DFT results

Q: What does rVV10 give for Ta$_2$CSeS (space group P2/m)?
A: The conventional cell volume is 171.7 Å³, the number of formula units Z is 2 and the volume per atom is 17.17 Å³.

Q: What does r²SCAN give for Ga$_{13}$Nb$_5$ (space group Cmmm)?
A: The conventional cell volume is 571.7 Å³ and the number of atoms in the cell is 36.

Task: estimate the PBEsol result for VHf$_3$C$_3$N (space group R3m).
Answer: conventional cell volume (hexagonal axes, 24 atoms) 267.9 Å³

Q: What does PET-OMAD-S (machine-learned potential) give for Pd$_2$VCd (space group P4/mmm)?
A: The conventional cell volume is 60.38 Å³, the number of atoms in the cell is 4 and the volume per atom is 15.09 Å³.

Task: estimate the r²SCAN result for TiCu3 (space group P4/mmm).
Answer: conventional cell volume (4 atoms) 51.08 Å³ and volume per atom 12.77 Å³

Q: What does PBEsol give for half-Heusler NiDySb?
A: The conventional cell volume (Z = 4) is 244.8 Å³.

Q: What does PBEsol give for TaZr$_5$Si$_4$ (space group P4/m)?
A: The conventional cell volume (10 atoms) is 177.0 Å³.

Task: estimate the r²SCAN result for ZnCuIr$_2$ (space group P4mm).
Answer: conventional cell volume 53.74 Å³ and number of formula units Z 1

Task: estimate the r²SCAN result for HfPd2Cu (space group I4/mmm).
Answer: conventional cell volume (Z = 2) 122.0 Å³

Task: estimate the r²SCAN+rVV10 result for Mg$_2$SrAs$_2$ (space group P$\bar{3}$m1).
Answer: conventional cell volume 123.8 Å³ and number of formula units Z 1

Q: What does EAM (force field) give for PtNi$_3$Ta$_8$ (space group Ibam)?
A: The conventional cell volume (48 atoms) is 768.1 Å³.

Task: estimate the PBEsol result for CoBi2O6 (space group P-31m).
Answer: conventional cell volume 110.9 Å³ and number of atoms in the cell 9

Task: estimate the HISS+SOC result for Sn$_3$NiCa (space group I4mm).
Answer: conventional cell volume (Z = 2) 233.7 Å³

Q: What does PET-OMat-S (machine-learned potential) give for niobium(II) sulfide (space group P$\bar{6}$m2)?
A: The conventional cell volume is 31.68 Å³ and the number of formula units Z is 1.

Q: What does r²SCAN+D3(BJ) give for Al$_2$InSe$_3$ (space group C2/m)?
A: The conventional cell volume is 640.9 Å³, the number of atoms in the cell is 24 and the volume per atom is 26.70 Å³.

Task: estimate the PBEsol result for monoclinic bismuth sesquioxide.
Answer: conventional cell volume 324.4 Å³ and number of atoms in the cell 20

Q: What does MACE-MPA-0 (machine-learned potential) give for Sn$_2$Co$_2$Ni (space group P3m1)?
A: The conventional cell volume is 77.96 Å³ and the number of formula units Z is 1.

Task: estimate the r²SCAN result for Co2HfSiGe (space group Cmcm).
Answer: conventional cell volume (Z = 4) 272.1 Å³

Q: What does MACE-MPA-0 (machine-learned potential) give for Co$_2$MoTi (space group Cmmm)?
A: The conventional cell volume (Z = 2) is 104.9 Å³ and the volume per atom is 13.12 Å³.

Q: What does PBE give for Ni$_4$CaC (space group P6/mmm)?
A: The conventional cell volume is 147.1 Å³ and the number of atoms in the cell is 12.

Task: estimate the PBE result for RuSTe (space group Cm).
Answer: conventional cell volume 381.2 Å³, number of atoms in the cell 18 and volume per atom 21.18 Å³

Task: estimate the r²SCAN result for Ti$_{36}$AlN$_{40}$ (space group P$\bar{4}$).
Answer: conventional cell volume (Z = 1) 750.0 Å³

Q: What does RPBE give for Zr3Ta2Si3 (space group P63/mcm)?
A: The conventional cell volume (16 atoms) is 291.3 Å³.

Task: estimate the r²SCAN result for Zn$_4$HgSeTe$_4$ (space group R3m).
Answer: conventional cell volume (hexagonal axes) 859.9 Å³ and number of formula units Z 3